DFT results

monoclinic HfO2 (P2_1/c, no. 14), Si_{Hf}–Sr_{Hf}
functional: DFT-HSE06
E_bind ((Si_{Hf}-Sr_{Hf})′′ formed from Si_{Hf}× + Sr_{Hf}′′, energy cost of separating the pair): 0.98 eV